We ran r2SCAN+rVV10 on In2S3 in P61 (at 300 K) and found that its frequency below which heat is carried in 100 nm grains (50%) is 31 cm-1 and its frequency below which heat is carried in 100 nm grains (90%) is 80 cm-1. We ran r2SCAN on the Sr4SnO6(10-11) surface in R-3c, no. 167 (O-terminated, with 2 Sr beneath and, on the other side, Sr-terminated, with O beneath) and found that its mean surface energy is 1.06 J/m², its filled surface states above valence top is 0.31 eV, its empty surface states below conduction bottom is 0.68 eV and its mean tensile surface stress averaged over directions is 0.9 N/m. When Ba3Sr6In in P2_1/m, no. 11 is calculated with r2SCAN, the electrons outside the atoms per formula unit is 0.07. When HfRh4Zn2Al in P4/mmm, no. 123 is calculated with r2SCAN, the mean interband ε2 from 800 to 2500 nm is 25. We ran PBEsol on Zr2Nb in I4/mmm, no. 139 (at the lattice parameters of Ta2Nb) and found that its resistivity times mean free path, ρλ (in the basal plane) is 4.252 10⁻¹⁶ Ω m² and its resistivity times mean free path, ρλ (along c) is 6.698 10⁻¹⁶ Ω m². We ran r2SCAN on silicon dissolved at low concentration in PrRhIn5 in P4/mmm, no. 123 (remark: it replaces In) and found that its heat of solution at saturation is 0.71 eV and its change of volume is -7.2 Å³ per solute atom. We ran r2SCAN+rVV10 on Ag2SbAsTe4 in P2/m and found that its electrons per atom (filled shells, As 4s) is 1.9, its band centre from the Fermi level (filled shells, As 4s) is -10.86 eV, its electrons per atom (filled shells, As 4p) is 3.0, its band centre from the Fermi level (filled shells, As 4p) is -3.95 eV, its electrons per atom (filled shells, Te 5s) is 1.9 and its band centre from the Fermi level (filled shells, Te 5s) is -11.53 eV. When Ba3Al2As4 in Pnma, no. 62 is calculated with r2SCAN+rVV10, the rms displacement at 298 K (As, a) is 0.102 Å, the rms displacement at 298 K (As, b) is 0.102 Å and the rms displacement at 298 K (As, c) is 0.098 Å. When CsRb2PuCl8 in P2/m is calculated with r2SCAN+rVV10, the mean electron effective mass is 15.00 electron masses. We ran anisotropic Eliashberg theory in r2SCAN on B5CN4 in Immm, no. 71 (spin-orbit: if heavy) and found that its superconducting temperature by anisotropic Eliashberg theory in r2SCAN, with any correction for spin-orbit coupling is 0.0 K. We ran r2SCAN on TiPt6Zn in P4/mmm and found that its density is 17.91 g/cm³, its energy above competing phases is -16 meV/atom, its cohesive energy is 5.73 eV/atom and its states at Fermi level is 0.66 per eV per atom. We ran r2SCAN with HSE06 band edges on a vacant Ho site (Va_Ho) in HoAl3(BO3)4 in R32, no. 155 and found that its emission width at 300 K (electron capture at charge -2) is 0.90 eV.